First-principles data

## α-silver antimony disulfide [C2/c]
PET-OMat-S (machine-learned potential) results
unit cell volume: 785.5 Å³
number of atoms in the cell: 32

## BaPbZn2O2S2 [P3m1]
vdW-DF3-opt2 results
conventional cell volume (Z = 1): 162.6 Å³
volume per atom: 20.33 Å³